DFT results

Task: estimate the r2SCAN+rVV10 result for a-Hf0.87Ti0.13Ox (remark: a learned potential made the glass).
Answer: volumetric mass density 8.827 g/cm3, modulus of elasticity 147.778 GPa, average cation CN 6.315, avg. bond length 2.090 Å and E_form -3.678 eV/atom

Task: estimate the r2SCAN with HSE06 band edges result for a VNi2/BP(001) Schottky junction (remark: this method failed its lab check).
Answer: Φ_Bn 1.12 eV and Φ_Bp 0.82 eV

Task: estimate the r2SCAN+rVV10 result for Ta(110) (Im-3m)/IrGe(101) (Pnma).
Answer: W_sep 4.75 J m-2, shortest nearest-neighbor distance across the interface 2.55 Å and contact potential difference -0.0343 eV

Q: What does r²SCAN give for NaPtNpO6 (P-31c, trigonal)?
A: The formation energy from the elements is -1.82 eV/atom.

Task: estimate the r2SCAN+SOC result for CsLaIn2Br6 (R3, rhombohedral).
Answer: volume per atom 42.9 Å^3/atom

Q: What does r²SCAN give for ZrAgAu (Imm2, orthorhombic)?
A: The stiffness coefficient c11 is 146 GPa, the stiffness coefficient c12 is 143 GPa, the stiffness coefficient c13 is 96.1 GPa, the stiffness coefficient c22 is 172 GPa, the stiffness coefficient c23 is 113 GPa and the stiffness coefficient c33 is 233 GPa.

Task: estimate the r²SCAN result for CoPtSn4 (R-3m, rhombohedral).
Answer: plasma frequency 4.91 eV, rms band velocity at the Fermi level 8.74 ×10⁵ m/s, ρ_0λ product 18.5 ×10⁻¹⁶ Ω m², minimum plasma frequency 4.71 eV, largest principal value of ω_p 5.00 eV and ρ × λ (best axis) 17.9 ×10⁻¹⁶ Ω m²

Q: What does r2SCAN with HSE06 band edges give for a native N interstitial in ordered In0.25Ga0.75N (Cm, monoclinic)?
A: The number of unpaired electrons in the +2 charge state is 1, the number of unpaired electrons in the +1 charge state is 2 and the number of unpaired electrons in the 0 charge state is 1.